When TaO2Br (space group P4/mmm) is calculated with GGA-PBE, the cell volume (4 atoms) is 80.28 Å³.